Calculated properties

[Eliashberg theory (on r2SCAN's linear response, with PBEsol's spin-orbit correction)] Ta3Te4 (P63/m, no. 176): Sommerfeld coefficient γ in r2SCAN, with any correction for spin-orbit coupling = 12.10 mJ/(mol K²), superconducting temperature by anisotropic Eliashberg theory in r2SCAN, with any correction for spin-orbit coupling = 4.6 K, electron-phonon coupling λ = 0.79, superconducting temperature by isotropic Eliashberg theory = 3.0 K, spread of the superconducting gap over the Fermi surface in r2SCAN, with any correction for spin-orbit coupling = 155 %, London penetration depth without defects in r2SCAN, with any correction for spin-orbit coupling = 136 nm
[r2SCAN+SOC] Fe3GaAs (P-6m2): magnetic anisotropy constant = 0.49 MJ/m³, magnetic anisotropy energy = 0.071 meV per magnetic atom, magnetic anisotropy field = 0.99 T, magnetic hardness parameter = 0.63, bound on the energy product = 310 kJ/m³, spin magnetisation = 1.25 T